Calculated properties

AgAl5 (P-62m)
functional: BEEF-vdW
theoretical E<sub>g</sub>: 0.0 eV

Mn<sub>3</sub>Ge (Pm-3m), magnetic moments in a 120° arrangement
functional: DFT (LDA)
remark: doubtful: it includes the strain energy of another functional's geometry
energy relative to the solution from a ferromagnetic initial guess: 13.19 meV per Mn atom

Ta<sub>0.6</sub>Zr<sub>0.4</sub>O<sub>2.3</sub>/GaN interface
functional: DFT-r2SCAN
remark: a learned potential made the glass
gate dielectric density: 6.409 g/cc
optical dielectric constant of the insulator: 4.076

AlNi<sub>4</sub>Zr (F-43m)
functional: DFT-r2SCAN
L*: 77
CIELAB a* (+ red, − green): 3
b* coordinate in CIELAB colour space: -4
C*: 5